MgPtCuPb in F-43m by PBEsol+SOC → unit cell volume (Z = 4) 277.1 Å³
MgCd₈ in I4/mmm by SevenNet-l3i5 (machine-learned potential) → cell volume V (18 atoms) 403.1 Å³, volume per atom 22.40 Å³
B1 RbH by BLYP → unit cell volume 231.5 Å³, number of atoms in the cell 8
CaZrP in P4/nmm by r2SCAN → volume of the conventional unit cell 132.5 Å³, number of atoms in the cell 6, volume per atom 22.09 Å³